DFT results

1. BiAsSe4 [Cm, monoclinic]: PET-OMat-S (machine-learned potential) volume of the unit cell (12 atoms) 329.9 Å³
2. B2Al2NP3 [P3m1]: WC conventional cell volume (8 atoms) 106.8 Å³
3. K3TlNbO3F3 [I4mm]: r²SCAN+rVV10 unit-cell volume 374.7 Å³, number of atoms in the cell 22
4. Cs2AuCuSe2 [C2/m, monoclinic]: r²SCAN+D3(BJ)-ATM volume of the unit cell (Z = 2) 448.2 Å³
5. IrCu [P-1, triclinic]: PBEsol unit cell volume 135.6 Å³, number of atoms in the cell 10, volume per atom 13.56 Å³
6. Ni3Ga2Al [P4/mmm, tetragonal]: MACE-MPA-0 (machine-learned potential) cell volume 73.62 Å³, number of atoms in the cell 6
7. Mg2YNi2 [I4/mmm, tetragonal]: AM05 unit cell volume 179.5 Å³, number of formula units Z 2
8. MgCd4Te5 [R3m, rhombohedral]: HSE06 conventional cell volume (hexagonal axes) 1051 Å³, number of formula units Z 3
9. W4V2CN [P-3m1, trigonal]: HSE06 unit-cell volume 102.3 Å³, number of formula units Z 1
10. SnCSi [Imm2]: SevenNet-l3i5 (machine-learned potential) conventional cell volume (12 atoms) 207.0 Å³, volume per atom 17.25 Å³
11. Cs2CdPdF6 [Fm-3m, cubic]: r²SCAN+rVV10 volume of the conventional unit cell (40 atoms) 684.4 Å³
12. Be2SnSiSb2As2 [P1, triclinic]: PET-MAD-S 1.6 (machine-learned potential) unit-cell volume 186.0 Å³, number of formula units Z 1
13. tetragonal barium titanate [P4mm, tetragonal]: CHGNet 0.3.0 (machine-learned potential) unit cell volume 67.25 Å³, number of atoms in the cell 5, volume per atom 13.45 Å³
14. VRhCo4 [F-43m, cubic]: PBEsol (remark: doubtful) unit cell volume 274.8 Å³, number of atoms in the cell 24
15. Cu2ZnZrSe4 [C2, monoclinic]: PBEsol unit cell volume (Z = 2) 361.0 Å³
16. α-cobalt: PBE volume of the unit cell (2 atoms) 21.64 Å³, volume per atom 10.82 Å³